First-principles data

Formula, Symmetry, System, Functional, Remark, Result, lab value
RhDySi, I41md, -, r2SCAN meta-GGA, 4f moments left out, net magnetization 0.00 μB/atom, -
Hf3Te2, I4/mmm, -, r2SCAN+rVV10, -, mass density 10.60 g/cm³; cohesive energy (E_coh) 5.72 eV/atom; DOS(E_F) 0.378 per eV per atom, -
Bi2Te2Se, R-3m, "freestanding sheet, 1 layer", DFT-LDA, -, cleaving energy 0.28 J m⁻², -
Cu3KS2, C2/m, -, "PBE, averaged at 300 K", -, ⟨m_h*⟩ 0.837 m₀, -
CuCd2I5, Cmcm, -, r2SCAN+rVV10, -, ΔH_f -0.54 eV/atom, -
half-Heusler MgLiP, -, -, r2SCAN meta-GGA, -, mass density 1.92 g/cm³; energy relative to the most stable decomposition products -89 meV per atom; cohesive energy (E_coh) 3.13 eV/atom, -
AlIrOsB2, P4/nmm, -, r2SCAN meta-GGA, -, V/N 11.0 Å3/atom, -
KB2PO6, P21, -, r2SCAN meta-GGA, -, mass density 2.92 g/cm³; cohesive energy (E_coh) 5.84 eV/atom, -
Sn in Cu at 425 °C, -, -, PBEsol barriers and modes in the five-frequency model, -, solute diffusion coefficient as log₁₀ D (D in cm²/s) -14.89, -
HgLi4As2, Ima2, -, r2SCAN meta-GGA, -, mass density 5.16 g/cm³; cohesive energy (E_coh) 2.38 eV/atom, -
BaGeH3, C2/m, -, an optimally tuned hybrid with spin-orbit coupling, -, computed band-gap energy 1.98 eV, -
α-molybdenum trioxide, -, "freestanding sheet, 1 layer", vdW-DF2, -, cleaving energy 0.39 J m⁻², -
rocksalt scandium arsenide, -, +2% biaxial strain in the (001) plane, r2SCAN meta-GGA, -, density of electronic states g(E) within roughly 0.2 eV on either side of the Fermi level 0.106 states/eV per atom; direction-averaged Drude plasma frequency 2.401 eV; ab-plane unscreened plasma frequency 2.349 eV; intraband plasma frequency ω_p (E ∥ c) 2.503 eV; ρ_0λ averaged over transport directions 58.46 10⁻¹⁶ Ω m²; ρλ perpendicular to the c-axis 60.70 10⁻¹⁶ Ω m², -
CaCuBi, P63mc, -, GGA-PBE, -, mass density 7.08 g/cm³; energy relative to the most stable decomposition products 39 meV per atom; cohesive energy (E_coh) 3.14 eV/atom; DOS(E_F) 0.05 per eV per atom, -
MnNa2SiSe4, I-4, -, r2SCAN meta-GGA, -, ΔH_f -0.98 eV/atom, -
V3Fe3O8, R-3m, -, r2SCAN meta-GGA, -, mass density 5.06 g/cm³; energy relative to the most stable decomposition products -2 meV per atom; cohesive energy (E_coh) 5.77 eV/atom; DOS(E_F) 0.56 per eV per atom, -
GaAl2P2As, I-4m2, -, SCAN, -, lowest zone-center optical phonon frequency (negative if imaginary) 103.0 cm⁻¹, -
CdSbO2Br, P21/m, -, r2SCAN+rVV10, -, max. Brillouin FOM (n⁷p²/ρv) 442.9 10⁻⁹ m² s/kg; pressure derivative of the average refractive index (dn/dP) 11.08 10⁻³ per GPa; maximum acousto-optic figure of merit M_2 for longitudinal waves 16.1 10⁻¹⁵ s³/kg, -
pyrite-type ruthenium diselenide, -, at 3 GPa, GLLB-SC, -, computed band-gap energy 0.95 eV, RuSe2 (Pa-3) at ambient pressure: band gap = 0.9 eV
tetragonal cobalt(II) selenide, -, "double counting: fixed, kelvin: 600", PBEsol+DMFT at 600 K with a fixed double counting, -, "magnetic-ion character at the poorer band edge in DMFT, set to 0 if gapless or if a wide band determines the gap 0.0 %; mean long-time local moment on cobalt in dynamical mean-field theory 0.5 μB", -
rubidium dichloroiodide, R-3m, on the lattice of CsICl2, r2SCAN meta-GGA, -, m_e* 1.09 m₀, -
GaBNP, P3m1, at 5 GPa, GW (G₀W₀@PBE), -, computed band-gap energy 1.48 eV, -
Au3Li, I4/mmm, -, "phonons alone in PBEsol, at 300 K", -, electron mean free path at 300 K 26.1 nm, -
CsLaF4, P4/mmm, -, "r2SCAN, of the electrons alone, at long wavelengths", -, n 1.530; linear birefringence 0.016, -